Simulation summary

* PuYTlCl<sub>6</sub> [#163]: r2SCAN+U net magnetization 0.7 Bohr magnetons per atom
* RhNiCdO<sub>4</sub> [#74]: r2SCAN+U net magnetization 0.1 Bohr magnetons per atom
* W<sub>5</sub>V<sub>6</sub>Ti [#71]: DFT-r2SCAN net magnetization 0.1 Bohr magnetons per atom
* Ta3Ni2Ga [C2/m]: DFT-r2SCAN net magnetization 0.0 Bohr magnetons per atom